formula; symmetry; functional; result
hexagonal Co11 Ir1; #189; SevenNet-l3i5 (machine-learned potential); "unit cell volume 134.0 Å³; number of atoms in the cell 12"
rhombohedral Ag1 F6 Rb1; #166; GGA-PBEsol; "unit-cell volume (hexagonal axes, Z = 3) 391.3 Å³; volume per atom 16.31 Å³"